Simulation summary

We ran HSEsol on O<sub>6</sub>Ru<sub>2</sub>Si (P-31m) and found that its volume of the conventional unit cell is 79.52 Å³ and its number of formula units Z is 1. When B<sub>5</sub>C<sub>7</sub>Ca<sub>2</sub> (Pmm2) is calculated with r²SCAN, the volume of the unit cell (14 atoms) is 162.8 Å³. When GeSi5N8 (Pm) is calculated with PET-OMat-S (machine-learned potential), the cell volume (14 atoms) is 153.3 Å³. We ran CHGNet 0.3.0 (machine-learned potential) on CN<sub>3</sub>Ti<sub>4</sub> (R-3m) and found that its cell volume V (hexagonal axes) is 233.8 Å³ and its number of atoms in the cell is 24. When Sn2H2Cl4 (P21/c) is calculated with rVV10, the unit cell volume (16 atoms) is 391.5 Å³ and the volume per atom is 24.47 Å³. When ReB<sub>3</sub> (rhenium triboride) (R-3m) is calculated with LDA, the cell volume V (hexagonal axes) is 213.8 Å³, the number of atoms in the cell is 24 and the volume per atom is 8.907 Å³. When BeAl2Te4 (I-4) is calculated with HSE06, the cell volume is 405.0 Å³ and the number of formula units Z is 2. We ran r2SCAN+D3(BJ) on Ba<sub>2</sub>MgBi<sub>2</sub> intermetallic (Cmc2<sub>1</sub>) and found that its unit cell volume is 795.0 Å³, its number of atoms in the cell is 20 and its volume per atom is 39.75 Å³. When yttrium silicide (Y<sub>5</sub>Si) (C2/m) is calculated with r²SCAN, the unit-cell volume (Z = 2) is 376.5 Å³. We ran r2SCAN+D4 on ScOCl (scandium oxychloride) (Pmmn) and found that its volume of the unit cell (6 atoms) is 111.5 Å³. We ran PET-MAD-S 1.6 (machine-learned potential) on AsBa<sub>3</sub>Na<sub>3</sub>Sb<sub>2</sub> (P-62m) and found that its unit cell volume (Z = 1) is 304.9 Å³ and its volume per atom is 33.88 Å³. We ran r2SCAN+rVV10 on H<sub>2</sub>HfO<sub>6</sub>P<sub>2</sub> (P-3) and found that its volume of the unit cell (11 atoms) is 134.2 Å³. We ran r²SCAN on AuSn intermetallic (I4/mmm) and found that its unit cell volume is 92.19 Å³ and its number of formula units Z is 2. When titanium tantalum sulfide (TiTa<sub>2</sub>S<sub>6</sub>) (C2/m) is calculated with r2SCAN+rVV10, the volume of the unit cell is 357.7 Å³ and the number of formula units Z is 2. When LaRh<sub>5</sub> intermetallic (P6/mmm) is calculated with PBEsol, the volume of the conventional unit cell (6 atoms) is 101.3 Å³. We ran PET-OMAD-S (machine-learned potential) on cubic perovskite cesium germanium bromide and found that its unit cell volume is 163.4 Å³ and its number of atoms in the cell is 5. We ran Stillinger-Weber (force field) on S<sub>2</sub>TeZn<sub>3</sub> (I-4m2) and found that its cell volume (12 atoms) is 273.7 Å³. We ran r2SCAN+rVV10 on As<sub>2</sub>SeY<sub>2</sub>Zn (R3m) and found that its volume of the unit cell (hexagonal axes) is 860.0 Å³, its number of formula units Z is 6 and its volume per atom is 23.89 Å³. When RhSiSe3 (R-3) is calculated with r2SCAN+rVV10, the unit cell volume (hexagonal axes) is 637.2 Å³, the number of formula units Z is 6 and the volume per atom is 21.24 Å³. We ran r²SCAN on Hf3ZrC4 (Cmmm) and found that its unit-cell volume (16 atoms) is 202.1 Å³. When cubic SrSnO3 (Pm-3m) is calculated with PBEsol, the volume of the unit cell (5 atoms) is 67.21 Å³ and the volume per atom is 13.44 Å³. When AsCd<sub>2</sub>Ge<sub>2</sub>P<sub>3</sub> (C2) is calculated with r²SCAN, the unit cell volume is 369.9 Å³, the number of atoms in the cell is 16 and the volume per atom is 23.12 Å³. When zirconium ruthenium nickel silicide (Zr<sub>2</sub>Ru<sub>3</sub>NiSi<sub>3</sub>) (Amm2) is calculated with HSE06, the unit-cell volume is 263.4 Å³ and the number of atoms in the cell is 18. When S<sub>3</sub>SeTeZn<sub>5</sub> (Imm2) is calculated with Stillinger-Weber (force field), the unit cell volume (20 atoms) is 446.8 Å³ and the volume per atom is 22.34 Å³.